## NaCl-type CdSe
DFT-r2SCAN results
energy relative to the wurtzite structure: 106.8 meV/atom